DFT results

At the r²SCANh level, Sr2SnGe3(PO4)6 (space group Cm, No. 8) shows a cell volume (72 atoms) of 878.4 Å³ and a volume per atom of 12.20 Å³.
At the r2SCAN level, SnGeSi4 (space group P-3m1, No. 164) shows a unit-cell volume (Z = 2) of 274.1 Å³ and a volume per atom of 22.84 Å³.
At the SevenNet-0 (machine-learned potential) level, Ba3HfZr2O9 (space group Cmmm) shows a cell volume V of 456.3 Å³ and a number of formula units Z of 2.
According to PET-OMat-S (machine-learned potential), AgTlSSe (space group I212121, No. 24) has a unit cell volume (16 atoms) of 452.2 Å³.
At the PBEsol level, InAlTe2 (space group R-3m) shows a volume of the unit cell (hexagonal axes) of 328.0 Å³, a number of formula units Z of 3 and a volume per atom of 27.33 Å³.
At the SevenNet-l3i5 (machine-learned potential) level, Ta5Al2C3 (space group R-3m) shows a unit cell volume (hexagonal axes, 30 atoms) of 415.8 Å³ and a volume per atom of 13.86 Å³.
At the r2SCAN level, Ca2AlSi3 (space group Imm2, No. 44) shows a unit cell volume of 251.9 Å³ and a number of formula units Z of 2.
According to r2SCAN, LaGe (space group Cmcm, No. 63) has a volume of the conventional unit cell of 432.0 Å³ and a number of atoms in the cell of 16.
At the PET-MAD-S 1.6 (machine-learned potential) level, Mo3Sb (space group Pm-3n, No. 223) shows a volume of the unit cell of 132.5 Å³, a number of atoms in the cell of 8 and a volume per atom of 16.56 Å³.
According to r²SCAN0, BaSr2As2 (space group P-3m1, No. 164) has a unit cell volume of 182.0 Å³ and a number of formula units Z of 1.
At the r2SCAN level, TiNiIn (space group P-62m, No. 189) shows a unit cell volume (Z = 3) of 141.8 Å³.
At the r2SCAN level, Sr2GaSi3 (space group Pmm2, No. 25) shows a unit cell volume (Z = 1) of 139.6 Å³ and a volume per atom of 23.26 Å³.
At the r2SCAN level, BaPbTiSnO6 (space group Pmmm) shows a conventional cell volume (Z = 1) of 131.8 Å³.
According to r2SCAN, NaBaLaCl6 (space group P3, No. 143) has a cell volume (9 atoms) of 236.0 Å³.
According to r²SCAN+D3(BJ), W4Se6TeS (space group P1) has a unit-cell volume (12 atoms) of 262.8 Å³ and a volume per atom of 21.90 Å³.
At the PET-OMAD-S+D3(BJ) (machine-learned potential) level, Li2TiI6 (space group R-3) shows a cell volume V (hexagonal axes) of 762.3 Å³ and a number of formula units Z of 3.
At the r2SCAN level, CaPdIn2 (space group Cmcm, No. 63) shows a unit cell volume (16 atoms) of 363.5 Å³.
At the r²SCAN+U level, Na2FeCl2F4 (space group C2/m, No. 12) shows a volume of the conventional unit cell of 290.9 Å³ and a number of formula units Z of 2.
At the r2SCAN level, Ba5Sr (space group P63/mmc) shows a unit cell volume of 777.4 Å³ and a number of atoms in the cell of 12.
According to r2SCAN, Sc3BeSi3 (space group Imm2) has a conventional cell volume of 237.0 Å³, a number of formula units Z of 2 and a volume per atom of 16.93 Å³.
At the r2SCAN level, GaAl2N3 (space group P63mc) shows a unit-cell volume of 128.8 Å³, a number of atoms in the cell of 12 and a volume per atom of 10.73 Å³.
At the revTPSS level, reedmergnerite (NaSi3BO8) shows a cell volume V of 302.6 Å³ and a number of formula units Z of 2.
At the r2SCAN level, TiNb2Mo (space group Fm-3m) shows a unit cell volume of 271.5 Å³, a number of atoms in the cell of 16 and a volume per atom of 16.97 Å³.
At the r²SCAN+rVV10 level, Ag3NbTe4 (space group P-43m, No. 215) shows a cell volume (8 atoms) of 255.0 Å³.